Crystal & Space group & Case & Functional & Result \\
\hline
Ba2SrPt4Sn3 & P-4m2 & - & r2SCAN meta-GGA & reflectance at 450 nm 38 %; reflectance at 550 nm 43 %; reflectance at 633 nm 58 %; reflectance at 650 nm 58 % \\
rhombohedral Ca$_{2}$Pd$_{9}$Sr & R$\bar{3}$m, #166 & - & r2SCAN meta-GGA & real part ε$_{1}$ of the complex permittivity for 633 nm light -7.1; Im(ε) at 633 nm 21 \\
cubic NTi$_{3}$Zn$_{3}$ & Fd$\bar{3}$m, #227 & - & r2SCAN meta-GGA & mean Ti Bader volume 10.8 Å³; mean Zn Bader volume 16.1 Å³; mean N Bader volume 11.9 Å³ \\
trigonal Dy$_{2}$O$_{3}$ & P$\bar{3}$m1, #164 & point defect N$_{O}$, site 1a at 0 0 0 & r2SCAN with HSE06 band edges & zero-phonon line for electron capture in charge state 0 3.65 eV \\
GaAl7N8 & Cm & Al vacancy, site 4b at 0.33 0.25 0.17 & HSE06 hybrid DFT & charge-state transition level (3−/2−) referenced to the VBM 2.89 eV; charge-state transition level (3−/2−) under the CBM 2.33 eV \\
tetragonal MgNaSb & P4/nmm, #129 & - & HSE06 hybrid DFT & theoretical E$_{g}$^dir 1.71 eV; bandgap calculated with spin–orbit coupling (SOC) 1.38 eV; theoretical lowest direct bandgap including spin-orbit interaction 1.50 eV \\
cubic O$_{6}$PdSr$_{2}$Y & Fm$\bar{3}$m, #225 & - & HSE06 hybrid DFT & theoretical E$_{g}$ (one spin channel) 3.93 eV \\
tetragonal MgRh$_{3}$Sc$_{4}$ & P4/mmm, #123 & - & r2SCAN meta-GGA & reflectance at 450 nm 38 %; reflectance at 550 nm 34 %; reflectance at 633 nm 43 %; reflectance at 650 nm 46 % \\
RbK2GdTa2O8 & P-3m1 & - & r2SCAN meta-GGA & in-plane (ab) electron effective mass 0.49 mₑ; effective electron mass in the c direction 0.67 mₑ \\
tetragonal Ag$_{3}$CuIn$_{4}$Te$_{8}$ & P$\bar{4}$, #81 & - & r2SCAN meta-GGA & E$_{f}$ -0.37 eV/atom \\
orthorhombic Ta$_{2}$Zn & Fmmm, #69 & +1% uniaxial strain along [010] & DFT (PBEsol) & 589 nm reflectivity 54.55 %; real part of the complex refractive index at 589 nm 3.035; extinction coefficient κ (λ = 589 nm) 3.230; real part of the complex refractive index at 193 nm 1.520; extinction coefficient κ (λ = 193 nm) 2.591 \\
P$\bar{3}$m1 BaMg$_{2}$As$_{2}$ (0001) with a P2$_{1}$ Te$_{2}$O$_{5}$ (100) overlayer & - & - & r2SCAN+rVV10 with HSE06 band edges & valence band offset E$_{v}$(film) − E$_{v}$(substrate) -2.83 eV; conduction band offset E$_{c}$(film) − E$_{c}$(substrate) -1.06 eV \\